Within r2SCAN, HfLa3P4 (space group Cmmm) is found to have a permittivity at 633 nm (ε1) of 9.4 and a permittivity at 633 nm (ε2) of 8.5.